Calculated properties

Crystal  Space group  Method  Result
Al$_3$B$_2$As$_5$  #44  PET-OMAD-S (machine-learned potential)  volume of the conventional unit cell (20 atoms) 377.1 Å³
Rb$_2$GeClBr$_5$  #107  PET-MAD-S 1.6 (machine-learned potential)  volume of the conventional unit cell 567.5 Å³; number of atoms in the cell 18